{"compound": "NiCo₃Ru₃", "space_group": "I4mm, no. 107", "system": "-4.5% (001) biaxial strain", "method": "HSEsol", "density of states within about 0.2 eV of the Fermi level [states/eV per atom]": 0.485, "largest spin moment on one atom [μB]": 2.113}
{"compound": "K₂Se₂O₇", "space_group": "C2/c, no. 15", "method": "r2SCAN meta-GGA", "remark": "without LO-TO splitting", "highest zone-center phonon [cm⁻¹]": 964}